SnCs2BrCl5 (I4mm)
functional: G0W0@r2SCAN (with r2SCAN's spin-orbit coupling added)
calculated spin-orbit-corrected G0W0 minimum direct gap: 4.97 eV
calculated minimum direct gap minus fundamental gap from G0W0 with spin-orbit coupling: 0.00 eV

chalcopyrite SnBeP2
functional: G0W0@r2SCAN (with r2SCAN's spin-orbit coupling added)
calculated spin-orbit-corrected G0W0 minimum direct gap: 1.88 eV
calculated minimum direct gap minus fundamental gap from G0W0 with spin-orbit coupling: 0.08 eV

Bi2MgSnO6 (R3)
functional: G0W0@r2SCAN (with r2SCAN's spin-orbit coupling added)
calculated spin-orbit-corrected G0W0 minimum direct gap: 4.40 eV
calculated minimum direct gap minus fundamental gap from G0W0 with spin-orbit coupling: 0.27 eV

Nb2Sb4O11 (P-1)
functional: G0W0@r2SCAN (with r2SCAN's spin-orbit coupling added)
calculated spin-orbit-corrected G0W0 minimum direct gap: 4.07 eV
calculated minimum direct gap minus fundamental gap from G0W0 with spin-orbit coupling: 0.00 eV

BeGeAs2 (I-42d)
functional: G0W0@r2SCAN (with r2SCAN's spin-orbit coupling added)
calculated spin-orbit-corrected G0W0 minimum direct gap: 1.80 eV
calculated minimum direct gap minus fundamental gap from G0W0 with spin-orbit coupling: 0.37 eV

Ag3Hg2In3Te8 (P-4)
functional: G0W0@r2SCAN (with r2SCAN's spin-orbit coupling added)
calculated spin-orbit-corrected G0W0 minimum direct gap: 0.39 eV
calculated minimum direct gap minus fundamental gap from G0W0 with spin-orbit coupling: 0.00 eV